MoHfN in P4/nmm, tetragonal by r2SCAN -> EFG tensor eigenvalue V_zz for Hf 0.36 ×10²¹ V/m², η_Q(Hf) 0.00, magnitude of C_Q(Hf) 29.2 MHz, highest NQR transition frequency for Hf 6.26 MHz, EFG tensor eigenvalue V_zz for Mo 3.01 ×10²¹ V/m², η_Q(Mo) 0.00
WNbSrBaO₆ in F4̄3m, cubic by r²SCAN+U -> EFG tensor eigenvalue V_zz for Ba -0.028 ×10²¹ V/m², η_Q(Ba) 0.00, magnitude of C_Q(Ba) 0.162 MHz, highest NQR transition frequency for Ba 0.081 MHz, EFG tensor eigenvalue V_zz for Sr -0.021 ×10²¹ V/m², η_Q(Sr) 0.00
ordered Y₄Sn₀.₅Ge₂.₅ in I4̄, tetragonal by r2SCAN -> EFG tensor eigenvalue V_zz for Sn 7.57 ×10²¹ V/m², η_Q(Sn) 0.00
BaMgZnSn2 in I-4m2 by r2SCAN -> EFG tensor eigenvalue V_zz for Sn -17.6 ×10²¹ V/m², η_Q(Sn) 0.76
Am₆YO₁₂ in R3̄, rhombohedral by r2SCAN -> EFG tensor eigenvalue V_zz for Y 14.1 ×10²¹ V/m², η_Q(Y) 0.00
ordered Zr₀.₈Ti₀.₂In in P4/mmm, tetragonal by r2SCAN -> EFG tensor eigenvalue V_zz for Ti -0.09 ×10²¹ V/m², η_Q(Ti) 0.00, magnitude of C_Q(Ti) 0.566 MHz, highest NQR transition frequency for Ti 0.121 MHz
PbAgRbCl₄ in P2₁/m, monoclinic by r²SCAN+rVV10 -> EFG tensor eigenvalue V_zz for Rb -1.60 ×10²¹ V/m², η_Q(Rb) 0.10, magnitude of C_Q(Rb) 5.17 MHz, highest NQR transition frequency for Rb 2.59 MHz, EFG tensor eigenvalue V_zz for Ag -10.2 ×10²¹ V/m², η_Q(Ag) 0.10
Fe₂CuCsI₈ in C2/m, monoclinic by r²SCAN+U+rVV10 -> EFG tensor eigenvalue V_zz for Cs -5.64 ×10²¹ V/m², η_Q(Cs) 0.59, magnitude of C_Q(Cs) 0.468 MHz, highest NQR transition frequency for Cs 0.097 MHz, EFG tensor eigenvalue V_zz for Cu 1.43 ×10²¹ V/m², η_Q(Cu) 0.49
CrLa₆Ge₂S₁₄ in P1, triclinic by r2SCAN -> EFG tensor eigenvalue V_zz for Cr -5.12 ×10²¹ V/m², η_Q(Cr) 0.09, magnitude of C_Q(Cr) 18.6 MHz, highest NQR transition frequency for Cr 9.30 MHz
NiFe₂Ta in P4/mmm, tetragonal by r2SCAN -> EFG tensor eigenvalue V_zz for Ni -1.60 ×10²¹ V/m², η_Q(Ni) 0.00, magnitude of C_Q(Ni) 6.25 MHz, highest NQR transition frequency for Ni 3.12 MHz
C13H15ClO7 in P1 by r²SCAN+rVV10 -> EFG tensor eigenvalue V_zz for Cl 33.3 ×10²¹ V/m², η_Q(Cl) 0.05, magnitude of C_Q(Cl) 65.8 MHz, highest NQR transition frequency for Cl 32.9 MHz
YTaRh2Sb2 in Pmn21 by r2SCAN -> EFG tensor eigenvalue V_zz for Y -2.23 ×10²¹ V/m², η_Q(Y) 0.47, EFG tensor eigenvalue V_zz for Ta 2.85 ×10²¹ V/m², η_Q(Ta) 0.65, magnitude of C_Q(Ta) 218 MHz, highest NQR transition frequency for Ta 44.7 MHz
Ga₃ZnY₃ in C2/m, monoclinic by r2SCAN -> EFG tensor eigenvalue V_zz for Zn 3.66 ×10²¹ V/m², η_Q(Zn) 0.40, magnitude of C_Q(Zn) 10.8 MHz, highest NQR transition frequency for Zn 3.14 MHz
Mn₂NbTi in P4/mmm, tetragonal by r2SCAN -> EFG tensor eigenvalue V_zz for Ti 0.02 ×10²¹ V/m², EFG tensor eigenvalue V_zz for Nb -0.14 ×10²¹ V/m², η_Q(Nb) 0.00, magnitude of C_Q(Nb) 1.08 MHz, highest NQR transition frequency for Nb 0.181 MHz, EFG tensor eigenvalue V_zz for Mn -0.44 ×10²¹ V/m²
CdAg₆Te₄ in I4̄2m, tetragonal by r²SCAN+rVV10 -> EFG tensor eigenvalue V_zz for Cd 0.42 ×10²¹ V/m², η_Q(Cd) 0.00, EFG tensor eigenvalue V_zz for Te 14.0 ×10²¹ V/m², η_Q(Te) 0.82
RuNbTi in Cmcm, orthorhombic by r2SCAN -> EFG tensor eigenvalue V_zz for Ti -0.65 ×10²¹ V/m², η_Q(Ti) 0.50, magnitude of C_Q(Ti) 3.89 MHz, highest NQR transition frequency for Ti 0.812 MHz, EFG tensor eigenvalue V_zz for Nb 4.77 ×10²¹ V/m², η_Q(Nb) 0.20
Cu₉Mg₂Y in P6₃/mmc, hexagonal by r2SCAN -> EFG tensor eigenvalue V_zz for Y 5.65 ×10²¹ V/m², η_Q(Y) 0.00, EFG tensor eigenvalue V_zz for Mg 0.02 ×10²¹ V/m²
AgPd₅S in P4/mmm, tetragonal by r2SCAN -> EFG tensor eigenvalue V_zz for S 0.24 ×10²¹ V/m², η_Q(S) 0.00, magnitude of C_Q(S) 0.410 MHz, highest NQR transition frequency for S 0.205 MHz
PaCaNa₂F₈ in I4̄m2, tetragonal by r2SCAN -> EFG tensor eigenvalue V_zz for Ca -0.25 ×10²¹ V/m², η_Q(Ca) 0.00, magnitude of C_Q(Ca) 0.251 MHz, highest NQR transition frequency for Ca 0.054 MHz, EFG tensor eigenvalue V_zz for F 2.47 ×10²¹ V/m², η_Q(F) 0.26
Cs2TlFeF6 in Fm-3m by r²SCAN+U -> EFG tensor eigenvalue V_zz for Cs 0.00 ×10²¹ V/m², EFG tensor eigenvalue V_zz for Tl -0.099 ×10²¹ V/m², η_Q(Tl) 0.00, EFG tensor eigenvalue V_zz for Fe 0.00 ×10²¹ V/m², EFG tensor eigenvalue V_zz for F 6.53 ×10²¹ V/m², η_Q(F) 0.00
Sn₂PdNiSr in I4̄m2, tetragonal by r2SCAN -> EFG tensor eigenvalue V_zz for Sn 12.0 ×10²¹ V/m², η_Q(Sn) 0.16
AgCrIrO6 in P-31c by r2SCAN -> EFG tensor eigenvalue V_zz for Ag 5.53 ×10²¹ V/m², EFG tensor eigenvalue V_zz for Cr 1.55 ×10²¹ V/m², magnitude of C_Q(Cr) 5.62 MHz, highest NQR transition frequency for Cr 2.88 MHz
CsLaVSe4 in P21/m by r²SCAN+rVV10 -> EFG tensor eigenvalue V_zz for Cs 4.32 ×10²¹ V/m², η_Q(Cs) 0.76, magnitude of C_Q(Cs) 0.358 MHz, highest NQR transition frequency for Cs 0.072 MHz, EFG tensor eigenvalue V_zz for La 8.91 ×10²¹ V/m², η_Q(La) 0.81
Zn₃RhSc₄ in Pmmm, orthorhombic by r2SCAN -> EFG tensor eigenvalue V_zz for Rh -3.07 ×10²¹ V/m², η_Q(Rh) 0.07
Sn₃CuTi₅ in P6₃/mcm, hexagonal by r2SCAN -> EFG tensor eigenvalue V_zz for Cu -1.13 ×10²¹ V/m², η_Q(Cu) 0.00, magnitude of C_Q(Cu) 6.02 MHz, highest NQR transition frequency for Cu 3.01 MHz, EFG tensor eigenvalue V_zz for Sn 8.51 ×10²¹ V/m², η_Q(Sn) 0.85
NbWMo in Fmm2 by r2SCAN -> EFG tensor eigenvalue V_zz for Mo 1.01 ×10²¹ V/m², η_Q(Mo) 0.10, magnitude of C_Q(Mo) 0.538 MHz, highest NQR transition frequency for Mo 0.161 MHz
Ni₅Co₆Fe in Immm, orthorhombic by r2SCAN -> EFG tensor eigenvalue V_zz for Fe -2.46 ×10²¹ V/m², η_Q(Fe) 0.56
VNi5In in P4/mmm by r2SCAN -> EFG tensor eigenvalue V_zz for V -1.04 ×10²¹ V/m², η_Q(V) 0.00, magnitude of C_Q(V) 1.30 MHz, highest NQR transition frequency for V 0.279 MHz, EFG tensor eigenvalue V_zz for In -13.8 ×10²¹ V/m², η_Q(In) 0.00